Q: What does HSE06 + spin-orbit coupling give for electrons in Sr4ZrN4 (strontium zirconium nitride) (P-1, no. 2)?
A: The maximum S²σ/τ at 300 K is 2.5 ×10¹⁰ W/(m K² s), the maximum S²σ/τ at 600 K is 7.0 ×10¹⁰ W/(m K² s) and the maximum S²σ/τ at 900 K is 12 ×10¹⁰ W/(m K² s).

Task: estimate the HSE06 result for Ba5SrTe2Se4 (C2/m).
Answer: lowest q = 0 optical phonon frequency ν_opt (minus sign if imaginary) 49.61 cm⁻¹